Computed values

We ran BEEF-vdW on LaCuGe$_3$ (I4mm, no. 107) and found that its cell volume V (Z = 2) is 204.1 Å³.

We ran GGA-PBE on CsLi$_4$F$_5$ (P$\bar{4}$2m, no. 111) and found that its cell volume V is 152.4 Å³ and its number of formula units Z is 1.

We ran r²SCAN on Cs2NiAs2 (Immm) and found that its cell volume V is 322.0 Å³ and its number of formula units Z is 2.

We ran GGA-PBEsol on YCu2Sn2 (P4/nmm) and found that its cell volume V (Z = 2) is 197.6 Å³ and its volume per atom is 19.76 Å³.

When CuNbO$_4$ (C2/m, no. 12) is calculated with r²SCAN, the cell volume V is 295.4 Å³ and the number of formula units Z is 4.

When RbLiGeF$_6$ (P312, no. 149) is calculated with BLYP, the cell volume V (9 atoms) is 151.1 Å³.

When AuSb$_4$ (C2/c, no. 15) is calculated with r²SCAN, the cell volume V (20 atoms) is 555.3 Å³.

When MnRh$_2$In$_4$ (P4/mmm, no. 123) is calculated with GGA-PBEsol, the cell volume V is 127.2 Å³, the number of atoms in the cell is 7 and the volume per atom is 18.17 Å³.

When CeMoO$_4$Cl (Pc, no. 7) is calculated with r²SCANh, the cell volume V is 440.4 Å³ and the number of formula units Z is 4.

We ran r²SCAN+U on CsGaO$_2$ (I$\bar{4}$2d, no. 122) and found that its cell volume V (16 atoms) is 284.5 Å³.

We ran r²SCAN on YIr$_2$P (I4$_1$/amd, no. 141) and found that its cell volume V is 551.7 Å³ and its number of formula units Z is 8.

When Ba$_3$HfZr$_2$As$_6$ (C2/m, no. 12) is calculated with r²SCAN, the cell volume V (24 atoms) is 644.9 Å³.

We ran PBE+U on Ca$_2$Fe$_2$O$_5$ (Cc, no. 9) and found that its cell volume V is 460.4 Å³ and its number of formula units Z is 4.

We ran GGA-PBEsol on TiNi$_2$ (Cmcm, no. 63) and found that its cell volume V is 143.4 Å³ and its number of atoms in the cell is 12.

When IrCo$_2$Al$_4$ (R$\bar{3}$m, no. 166) is calculated with PET-OMat-S (machine-learned potential), the cell volume V (hexagonal axes, 21 atoms) is 287.8 Å³ and the volume per atom is 13.70 Å³.

When ordered Cd$_{0.5}$Hg$_{0.25}$Zn$_{0.25}$S (Pmm2, no. 25) is calculated with HSE, the cell volume V is 192.7 Å³ and the number of atoms in the cell is 8.

We ran RPBE on GaSi2VO8 (I-4m2) and found that its cell volume V (24 atoms) is 237.8 Å³.

We ran r²SCAN+rVV10 on OsOF3 (Cc) and found that its cell volume V (20 atoms) is 243.4 Å³.

We ran r²SCAN on LaPd$_2$Al (R$\bar{3}$m, no. 166) and found that its cell volume V (hexagonal axes, Z = 3) is 250.8 Å³.

We ran r²SCAN on RbIrGe (Cmcm) and found that its cell volume V (12 atoms) is 402.1 Å³ and its volume per atom is 33.51 Å³.

We ran r²SCAN+rVV10 on NaInTeSe (Fmmm) and found that its cell volume V is 899.5 Å³ and its number of atoms in the cell is 32.

We ran GGA-PBEsol on Ti5NiGe3Si3 (Imm2) and found that its cell volume V is 353.8 Å³ and its number of formula units Z is 2.

When Cu$_2$GeSeTe$_2$ (Imm2, no. 44) is calculated with PET-OMat-S (machine-learned potential), the cell volume V is 308.6 Å³, the number of atoms in the cell is 12 and the volume per atom is 25.72 Å³.

When Na$_3$SbSe$_4$ (I$\bar{4}$2m, no. 121) is calculated with HSE, the cell volume V (Z = 2) is 532.3 Å³.